Calculated properties

r²SCAN+rVV10 gives Sr6P3N (R-3) a Sr root mean square displacement (1D RMSD) at 298 K of 0.118 Å, a P root mean square displacement (1D RMSD) at 298 K of 0.119 Å and a N root mean square displacement (1D RMSD) at 298 K of 0.113 Å.

r²SCAN+U predicts that Mn1 O6 Te1 Zn2 (No. 15) has a Zn root mean square displacement (1D RMSD) at 298 K of 0.081 Å, a Mn root mean square displacement (1D RMSD) at 298 K of 0.087 Å, a Te root mean square displacement (1D RMSD) at 298 K of 0.060 Å and an O root mean square displacement (1D RMSD) at 298 K of 0.084 Å.

r²SCAN gives Ag1 Au1 F4 (No. 70) an Ag root mean square displacement (1D RMSD) at 298 K of 0.153 Å, an Au root mean square displacement (1D RMSD) at 298 K of 0.113 Å and a F root mean square displacement (1D RMSD) at 298 K of 0.150 Å.

r²SCAN gives Cu1 Ga1 O3 S1 Sr2 (No. 129) a Sr root mean square displacement (1D RMSD) at 298 K of 0.077 Å, a Cu root mean square displacement (1D RMSD) at 298 K of 0.126 Å, a Ga root mean square displacement (1D RMSD) at 298 K of 0.064 Å, an O root mean square displacement (1D RMSD) at 298 K of 0.087 Å and a S root mean square displacement (1D RMSD) at 298 K of 0.085 Å.

r²SCAN predicts that SrMnRhO6 (P312) has a Sr root mean square displacement (1D RMSD) at 298 K of 0.090 Å, a Mn root mean square displacement (1D RMSD) at 298 K of 0.072 Å, a Rh root mean square displacement (1D RMSD) at 298 K of 0.067 Å and an O root mean square displacement (1D RMSD) at 298 K of 0.092 Å.

r²SCAN+U predicts that CrVO4-type TiPO4 has a Ti root mean square displacement (1D RMSD) at 298 K of 0.067 Å, a P root mean square displacement (1D RMSD) at 298 K of 0.062 Å and an O root mean square displacement (1D RMSD) at 298 K of 0.079 Å.

r²SCAN predicts that Cr1 Mg2 S8 Sc3 (No. 166) has a Mg root mean square displacement (1D RMSD) at 298 K of 0.099 Å, a Sc root mean square displacement (1D RMSD) at 298 K of 0.095 Å, a Cr root mean square displacement (1D RMSD) at 298 K of 0.084 Å and a S root mean square displacement (1D RMSD) at 298 K of 0.092 Å.

r²SCAN predicts that In1 Mn1 S4 Sc1 (No. 74) has a Mn root mean square displacement (1D RMSD) at 298 K of 0.122 Å, a Sc root mean square displacement (1D RMSD) at 298 K of 0.102 Å, an In root mean square displacement (1D RMSD) at 298 K of 0.098 Å and a S root mean square displacement (1D RMSD) at 298 K of 0.100 Å.

r²SCAN predicts that Cd1 Mg2 O3 (No. 9) has a Mg root mean square displacement (1D RMSD) at 298 K of 0.083 Å, a Cd root mean square displacement (1D RMSD) at 298 K of 0.094 Å and an O root mean square displacement (1D RMSD) at 298 K of 0.087 Å.

r²SCAN gives Ba1 F4 Ge1 O1 (No. 57) a Ba root mean square displacement (1D RMSD) at 298 K of 0.093 Å, a Ge root mean square displacement (1D RMSD) at 298 K of 0.076 Å, an O root mean square displacement (1D RMSD) at 298 K of 0.092 Å and a F root mean square displacement (1D RMSD) at 298 K of 0.113 Å.

r²SCAN gives Ca2 F2 Te1 (No. 139) a Ca root mean square displacement (1D RMSD) at 298 K of 0.096 Å, a Te root mean square displacement (1D RMSD) at 298 K of 0.104 Å and a F root mean square displacement (1D RMSD) at 298 K of 0.099 Å.

r²SCAN predicts that matlockite-type TbOCl has a Tb root mean square displacement (1D RMSD) at 298 K of 0.073 Å, an O root mean square displacement (1D RMSD) at 298 K of 0.079 Å and a Cl root mean square displacement (1D RMSD) at 298 K of 0.108 Å.

r²SCAN predicts that ordered Sr3.5Ca0.5RhO6 (No. 155) has a Sr root mean square displacement (1D RMSD) at 298 K of 0.078 Å, a Ca root mean square displacement (1D RMSD) at 298 K of 0.076 Å, a Rh root mean square displacement (1D RMSD) at 298 K of 0.058 Å and an O root mean square displacement (1D RMSD) at 298 K of 0.084 Å.

r²SCAN gives diamond (C) a C root mean square displacement (1D RMSD) at 298 K of 0.042 Å.

r²SCAN+U predicts that rutile MnF2 (No. 136) has a Mn root mean square displacement (1D RMSD) at 298 K of 0.095 Å and a F root mean square displacement (1D RMSD) at 298 K of 0.123 Å.

r²SCAN predicts that Ba3 Ir1 O6 Sc1 (No. 167) has a Ba root mean square displacement (1D RMSD) at 298 K of 0.078 Å, a Sc root mean square displacement (1D RMSD) at 298 K of 0.066 Å, an Ir root mean square displacement (1D RMSD) at 298 K of 0.058 Å and an O root mean square displacement (1D RMSD) at 298 K of 0.083 Å.

r²SCAN gives F5 In1 Sr1 (No. 15) a Sr root mean square displacement (1D RMSD) at 298 K of 0.097 Å, an In root mean square displacement (1D RMSD) at 298 K of 0.090 Å and a F root mean square displacement (1D RMSD) at 298 K of 0.170 Å.

r²SCAN gives La2 Mg1 O6 Pt1 (No. 148) a La root mean square displacement (1D RMSD) at 298 K of 0.078 Å, a Mg root mean square displacement (1D RMSD) at 298 K of 0.068 Å, a Pt root mean square displacement (1D RMSD) at 298 K of 0.051 Å and an O root mean square displacement (1D RMSD) at 298 K of 0.097 Å.

r²SCAN gives Gd2 O7 Si2 (No. 2) a Gd root mean square displacement (1D RMSD) at 298 K of 0.075 Å, a Si root mean square displacement (1D RMSD) at 298 K of 0.066 Å and an O root mean square displacement (1D RMSD) at 298 K of 0.088 Å.

r²SCAN predicts that Ca1 F2 (No. 136) has a Ca root mean square displacement (1D RMSD) at 298 K of 0.102 Å and a F root mean square displacement (1D RMSD) at 298 K of 0.137 Å.

r²SCAN predicts that ullmannite-type NiSbSe has a Ni root mean square displacement (1D RMSD) at 298 K of 0.079 Å, a Sb root mean square displacement (1D RMSD) at 298 K of 0.078 Å and a Se root mean square displacement (1D RMSD) at 298 K of 0.078 Å.

r²SCAN predicts that Ag1 Cu1 O4 P1 (No. 82) has an Ag root mean square displacement (1D RMSD) at 298 K of 0.114 Å, a Cu root mean square displacement (1D RMSD) at 298 K of 0.100 Å, a P root mean square displacement (1D RMSD) at 298 K of 0.083 Å and an O root mean square displacement (1D RMSD) at 298 K of 0.109 Å.

r²SCAN predicts that Cu1 La3 S7 Si1 (No. 173) has a La root mean square displacement (1D RMSD) at 298 K of 0.085 Å, a Cu root mean square displacement (1D RMSD) at 298 K of 0.109 Å, a Si root mean square displacement (1D RMSD) at 298 K of 0.083 Å and a S root mean square displacement (1D RMSD) at 298 K of 0.091 Å.

r²SCAN gives Ag6MgF8 (R-3) an Ag root mean square displacement (1D RMSD) at 298 K of 0.141 Å, a Mg root mean square displacement (1D RMSD) at 298 K of 0.101 Å and a F root mean square displacement (1D RMSD) at 298 K of 0.142 Å.

r²SCAN predicts that Cs2 F5 Lu1 (No. 12) has a Cs root mean square displacement (1D RMSD) at 298 K of 0.139 Å, a Lu root mean square displacement (1D RMSD) at 298 K of 0.103 Å and a F root mean square displacement (1D RMSD) at 298 K of 0.161 Å.

r²SCAN+rVV10 predicts that o'-P2O5 (Pnma) has a P root mean square displacement (1D RMSD) at 298 K of 0.073 Å and an O root mean square displacement (1D RMSD) at 298 K of 0.095 Å.

r²SCAN gives Al2 Fe3 Si3 (No. 2) a Fe root mean square displacement (1D RMSD) at 298 K of 0.053 Å, an Al root mean square displacement (1D RMSD) at 298 K of 0.073 Å and a Si root mean square displacement (1D RMSD) at 298 K of 0.063 Å.

r²SCAN predicts that Al1 Ir1 Mn1 Ta1 (No. 216) has a Ta root mean square displacement (1D RMSD) at 298 K of 0.049 Å, a Mn root mean square displacement (1D RMSD) at 298 K of 0.055 Å, an Ir root mean square displacement (1D RMSD) at 298 K of 0.049 Å and an Al root mean square displacement (1D RMSD) at 298 K of 0.063 Å.

r²SCAN+rVV10 predicts that P2 S6 Th1 (No. 84) has a Th root mean square displacement (1D RMSD) at 298 K of 0.112 Å, a P root mean square displacement (1D RMSD) at 298 K of 0.118 Å and a S root mean square displacement (1D RMSD) at 298 K of 0.141 Å.

r²SCAN predicts that Al1 Gd3 O6 (No. 36) has a Gd root mean square displacement (1D RMSD) at 298 K of 0.065 Å, an Al root mean square displacement (1D RMSD) at 298 K of 0.065 Å and an O root mean square displacement (1D RMSD) at 298 K of 0.078 Å.

r²SCAN gives Ga1 Nb1 Ni1 (No. 216) a Nb root mean square displacement (1D RMSD) at 298 K of 0.058 Å, a Ni root mean square displacement (1D RMSD) at 298 K of 0.061 Å and a Ga root mean square displacement (1D RMSD) at 298 K of 0.066 Å.

r²SCAN gives spinel CuZr2S4 a Cu root mean square displacement (1D RMSD) at 298 K of 0.103 Å, a Zr root mean square displacement (1D RMSD) at 298 K of 0.091 Å and a S root mean square displacement (1D RMSD) at 298 K of 0.087 Å.